Simulation summary

GaC3N5 [P2/m] by r2SCAN+rVV10 → calculated band gap 0.0 eV
Ag3NbS4 [P-43m], interstitial H, in the growth that favours it most by r2SCAN+rVV10 with HSE06 band edges → formation energy with Fermi level in mid gap 2.14 eV
Tl5Y3 [Cmcm] by r2SCAN meta-GGA → mean Bader basin volume (Y) 18.1 Å³, mean Bader basin volume (Tl) 31.8 Å³
Mo2Tb2C3 [C2/m] by r2SCAN meta-GGA → energy of formation -0.4 eV/atom
chalcopyrite copper aluminum ditelluride, (110) surface plane by r2SCAN+rVV10 → surface energy 0.5 J/m2
Zn3SSe2 [Cm], arsenic-on-selenium substitution (site 1 of 4), 1 in 12 by MACE-MPA-0 (machine-learned potential) → substitution energy 1.6 eV
ScHf2CuAu2Zn3 [Amm2] by r2SCAN meta-GGA → width of hyperbolic range 0.00 eV, mean interband ε2 from 800 to 2500 nm 32
lead sesquioxide (Pb2O3) [P21/c], (001) surface plane, terminated by Pb (out of PbO), with O, O (out of PbO), Pb, O, O, Pb, PbO, O, O, PbO and Pb beneath by r2SCAN meta-GGA → outer atoms move out from slab middle (Pb) 0.01 Å
tricalcium aluminate (Ca3Al2O6) [I4/mmm] by r2SCAN meta-GGA → vibrational free energy (50 K) 70 meV/atom, vibrational free energy (100 K) 69 meV/atom, vibrational free energy (200 K) 62 meV/atom, vibrational free energy (298 K) 48 meV/atom, vibrational free energy (600 K) -32 meV/atom, vibrational free energy (1000 K) -192 meV/atom
IrIn6Se2S [P1] by r2SCAN+rVV10 → elastic constant (C45) -2.8 GPa, elastic constant (C46) 1.6 GPa, elastic constant (C56) -2.9 GPa
Ca2Fe(BO3)2 [C2/m] by r2SCAN+U → mean field temperature 26 K, Curie Weiss temperature -23 K
TaAlBaO5 [C2/c], conduction-band electrons by r2SCAN + SOC → Seebeck coefficient at 300 K (doping 1e+18 per cm³) -720 μV/K, Seebeck coefficient at 300 K (doping 1e+19 per cm³) -522 μV/K, Seebeck coefficient at 300 K (doping 1e+20 per cm³) -323 μV/K, Seebeck coefficient at 300 K (doping 1e+21 per cm³) -125 μV/K